Simulation summary

Li₃Hg₂Tl (space group #123) was studied in r2SCAN, where its ΔE_hull equals 0.0 meV/atom, its energy of cohesion equals 1.63 eV/atom, its D(EF) equals 0.29 per eV per atom, its bare electronic specific heat coefficient γ equals 4.14 mJ/(mol K²), its mass density equals 9.24 g/cc and its heat of formation with spin-orbit effects included equals -0.372 eV/atom.
Within r2SCAN, beta-calcium digermanide (CaGe2) is found to have a ΔE_hull of 0.0 meV/atom, an energy of cohesion of 3.84 eV/atom, a D(EF) of 0.11 per eV per atom, a bare electronic specific heat coefficient γ of 0.78 mJ/(mol K²) and a mass density of 4.39 g/cc.
AgCdInSe₃ (space group #8) was studied in r²SCAN+rVV10, where its S_vib at 50 K equals 60.0 J/(mol K), its S_vib at 100 K equals 123.0 J/(mol K), its S_vib at 200 K equals 211.2 J/(mol K), its S_vib at 298 K equals 267.6 J/(mol K), its S_vib at 600 K equals 370.2 J/(mol K) and its S_vib at 1000 K equals 445.8 J/(mol K).
Sc₅Ru₄Ga (space group #123) was studied in PBEsol+DMFT, where its electronic heat capacity coefficient equals 13.77 mJ/(mol K²).
Ta₆PdPt (space group #200) (uniaxial strain ε = +0.8% along [111]) was studied in PBEsol+DMFT, where its electronic heat capacity coefficient equals 16.576 mJ/(mol K²).
Y₂PdAg (space group #123) was studied in PBEsol+DMFT, where its electronic heat capacity coefficient equals 7.792 mJ/(mol K²).
Within r2SCAN, alpha-gadolinium(III) sulfide (Gd2S3) is found to have a heat capacity at 50 K and constant volume of 33.5 J/(mol K), a heat capacity at 100 K and constant volume of 74.0 J/(mol K), a heat capacity at 200 K and constant volume of 106.5 J/(mol K), a heat capacity at 298 K and constant volume of 116.0 J/(mol K), a heat capacity at 600 K and constant volume of 122.5 J/(mol K) and a heat capacity at 1000 K and constant volume of 124.0 J/(mol K).
Within r2SCAN, Ag₂GaSbS₄ (space group #31) is found to have a S_vib at 50 K of 55.2 J/(mol K), a S_vib at 100 K of 124.0 J/(mol K), a S_vib at 200 K of 228.0 J/(mol K), a S_vib at 298 K of 299.2 J/(mol K), a S_vib at 600 K of 433.6 J/(mol K) and a S_vib at 1000 K of 533.6 J/(mol K).
Rb₂LiAsO₄ (space group #36) was studied in r2SCAN, where its S_vib at 50 K equals 31.2 J/(mol K), its S_vib at 100 K equals 80.8 J/(mol K), its S_vib at 200 K equals 158.4 J/(mol K), its S_vib at 298 K equals 216.0 J/(mol K), its S_vib at 600 K equals 336.8 J/(mol K) and its S_vib at 1000 K equals 433.6 J/(mol K).
Within r2SCAN, KFe₂Se₃ (space group #63) is found to have a heat capacity at 50 K and constant volume of 63.0 J/(mol K), a heat capacity at 100 K and constant volume of 103.2 J/(mol K), a heat capacity at 200 K and constant volume of 133.2 J/(mol K), a heat capacity at 298 K and constant volume of 141.6 J/(mol K), a heat capacity at 600 K and constant volume of 147.6 J/(mol K) and a heat capacity at 1000 K and constant volume of 148.8 J/(mol K).
Within r2SCAN, ScCu₄Zn₄ (space group #139) is found to have a ΔE_hull of 110 meV/atom, an energy of cohesion of 2.94 eV/atom, a D(EF) of 0.35 per eV per atom, a bare electronic specific heat coefficient γ of 7.38 mJ/(mol K²) and a mass density of 7.56 g/cc.
Within r2SCAN, NbRuPd₂ (space group #51) is found to have a ΔE_hull of 76 meV/atom, an energy of cohesion of 5.52 eV/atom, a D(EF) of 0.61 per eV per atom, a bare electronic specific heat coefficient γ of 5.76 mJ/(mol K²) and a mass density of 11.15 g/cc.
Within r²SCAN+rVV10, Bi₃TeSe₆ (space group #11) is found to have a ΔE_hull of 69 meV/atom, an energy of cohesion of 2.90 eV/atom, a D(EF) of 0.05 per eV per atom, a bare electronic specific heat coefficient γ of 1.2 mJ/(mol K²), a mass density of 6.72 g/cc and a heat of formation with spin-orbit effects included of -0.187 eV/atom.
Within r²SCAN+rVV10, Rb₃CePu₃S₈ (space group #166) is found to have an energy of cohesion of 4.81 eV/atom, a D(EF) of 0.88 per eV per atom, a bare electronic specific heat coefficient γ of 31.2 mJ/(mol K²), a mass density of 5.12 g/cc and a heat of formation with spin-orbit effects included of -1.964 eV/atom.
LaNiGe₂Sn (space group #107) was studied in PBEsol+DMFT, where its electronic heat capacity coefficient equals 3.000 mJ/(mol K²).
Within r2SCAN, bismuth ruthenium oxide (Bi₂Ru₂O₇) (space group #227) is found to have an energy of cohesion of 4.59 eV/atom, a D(EF) of 0.24 per eV per atom, a bare electronic specific heat coefficient γ of 6.2 mJ/(mol K²), a mass density of 8.82 g/cc and a heat of formation with spin-orbit effects included of -1.143 eV/atom.